We ran r2SCAN on Co1 Li2 Rh1 S4 (space group C2/c) and found that its magnetic moment per formula unit is 0.00 μB.